| formula | space group | functional | lattice vibrational free energy at 50 K [meV per atom] | lattice vibrational free energy at 100 K [meV per atom] | lattice vibrational free energy at 200 K [meV per atom] | lattice vibrational free energy at 298 K [meV per atom] | lattice vibrational free energy at 600 K [meV per atom] | lattice vibrational free energy at 1000 K [meV per atom] |
|---|---|---|---|---|---|---|---|---|
| Sn5O6 | No. 14 | r2SCAN+rVV10 | 55 | 52 | 38 | 16 | -91 | -288 |
| LiCu2AsS4 | No. 121 | r²SCAN | 40 | 37 | 21 | -4 | -124 | -341 |
| CsLiBr2 | P4/nmm | r2SCAN+rVV10 | 20 | 12 | -19 | -61 | -234 | -524 |
| SrLaGa3O7 | No. 35 | r²SCAN | 62 | 60 | 49 | 29 | -67 | -250 |